Calculated properties

Calculations on Pb4TiO6 (Cc) with r²SCAN (remark: signs depend on the cell's orientation) yield a piezoelectric stress constant (e31) of -0.18 C/m2, a piezoelectric stress constant (e32) of 0.49 C/m2, a piezoelectric stress constant (e33) of 1.00 C/m2 and a piezoelectric stress constant (e35) of 0.07 C/m2.

Calculations on cubic TiMnCoSi (F4̄3m, no. 216) with r²SCAN (remark: signs depend on the cell's orientation) yield a piezoelectric stress constant (e14) of -0.70 C/m2.

With r²SCAN, we obtain for orthorhombic Ba₄Hf₃TiO₁₂ (Amm2, no. 38) (remark: signs depend on the cell's orientation) a piezoelectric stress constant (e15) of 0.33 C/m2, a piezoelectric stress constant (e24) of 0.82 C/m2, a piezoelectric stress constant (e31) of -0.11 C/m2, a piezoelectric stress constant (e32) of 0.58 C/m2 and a piezoelectric stress constant (e33) of 1.00 C/m2.

With r2SCAN+rVV10 and r2SCAN, we obtain for hexagonal Sr₄OBr₆ (P6₃mc, no. 186) (remark: signs depend on the cell's orientation) a piezoelectric stress constant (e15) of 0.03 C/m2, a piezoelectric stress constant (e31) of 0.05 C/m2 and a piezoelectric stress constant (e33) of -0.16 C/m2.